DFT results

Compound  Symmetry  Case  Functional  Result  lab value
BiFeO4  Cmmm  neutral hydrogen in an interstitial position, 24-atom supercell, elemental reference states  r2SCAN  energy of formation -1.19 eV  -
C4H10BClN2O  P-1  -  r2SCAN+rVV10  rate of change of the band gap with pressure -148 meV/GPa; calculated change in band gap per unit volumetric strain 1.56 eV; calculated volume deformation potential of the minimum direct band gap 2.10 eV; bulk modulus B 10.6 GPa  -
MgSrBaTeO6  F-43m  -  r2SCAN  one-dimensional root-mean-square displacement of oxygen at 0 K 6.0 pm; one-dimensional root-mean-square displacement of oxygen at room temperature 9.5 pm; one-dimensional root-mean-square displacement of magnesium at 0 K 4.9 pm; one-dimensional root-mean-square displacement of magnesium at room temperature 7.1 pm; one-dimensional root-mean-square displacement of strontium at 0 K 4.4 pm; one-dimensional root-mean-square displacement of strontium at room temperature 9.4 pm  -
MgBa6Si2  Immm  -  r2SCAN  n(Ba 5p) per atom summed over filled states 6.0; band center ε_5p − EF of occupied Ba states -14.44 eV; n(Si 3p) per atom summed over filled states 4.0; band center ε_3p − EF of occupied Si states -1.51 eV  -
HfAsTe  Immm  -  HSE06  calculated band-gap energy 0.00 eV  -
Ni5Co3  Pmm2  neutral nickel monovacancy (site 2 of 5), 32 atoms/cell  PBEsol+DMFT  largest lasting magnetic moment of any d shell in the paramagnetic regime 1.012 μ_B; max. instantaneous d moment 1.675 μ_B  -
Sr3Zn3Si  C2/m  -  r2SCAN  imaginary part of the interband dielectric function at 3 eV 10; imaginary part of the interband dielectric function at 5 eV 4.3  -
dhcp FeH  P6_3/mmc  -  r2SCAN  bulk modulus B 149 GPa  FeH (phase not stated): bulk modulus 121 GPa (298 K, DAC XRD compression)